We ran r2SCAN+rVV10 on monoclinic CoGe and found that its unit cell volume is 205.4 Å³ and its number of atoms in the cell is 16.
We ran MACE-MPA-0 (machine-learned potential) on TiAl2Cu2 (R-3m) and found that its cell volume (hexagonal axes) is 214.0 Å³, its number of formula units Z is 3 and its volume per atom is 14.27 Å³.
We ran r²SCAN on Li3Y2TiS6 (C2/m) and found that its volume of the conventional unit cell is 460.3 Å³ and its number of formula units Z is 2.
When Sc2Mn12Si7 (P-6) is calculated with r²SCAN, the unit cell volume (Z = 1) is 296.1 Å³.
When Hf4Ni5Sn4 (P-43m) is calculated with r²SCAN, the conventional cell volume is 229.3 Å³ and the number of formula units Z is 1.
We ran GGA-PBEsol on ZrNbCo2Sn2 (P-4m2) and found that its unit cell volume is 107.2 Å³, its number of atoms in the cell is 6 and its volume per atom is 17.86 Å³.
When FePd3Cu3Al (P-4m2) is calculated with EAM (force field), the unit cell volume is 109.5 Å³ and the number of formula units Z is 1.
When Pt4SiH2 (P4/mmm) is calculated with GGA-PBEsol, the cell volume V (7 atoms) is 93.80 Å³.
When K3U4O12 (Im-3m) is calculated with r2SCAN+rVV10, the cell volume is 614.8 Å³, the number of atoms in the cell is 38 and the volume per atom is 16.18 Å³.
We ran r²SCAN on SrPtS3 (Pnma) and found that its volume of the unit cell (20 atoms) is 414.0 Å³.
When CaRh2O4 (Pnma) is calculated with r2SCAN0, the unit-cell volume (Z = 4) is 296.8 Å³.
When Fe2Zn3 (I4/mmm) is calculated with r2SCAN+rVV10, the unit cell volume is 126.8 Å³ and the number of formula units Z is 2.
When Ta2NbAl9 (Fmmm) is calculated with GGA-PBE, the unit cell volume (48 atoms) is 767.5 Å³.
When YNiGaS4 (P4122) is calculated with r2SCAN+rVV10, the cell volume (Z = 4) is 560.8 Å³ and the volume per atom is 20.03 Å³.
When Ir2Si3 (Cmc2_1) is calculated with r²SCAN, the unit cell volume is 287.6 Å³, the number of atoms in the cell is 20 and the volume per atom is 14.38 Å³.
We ran Stillinger-Weber (force field) on Cd2HgS3 (Cc) and found that its cell volume V (24 atoms) is 598.4 Å³.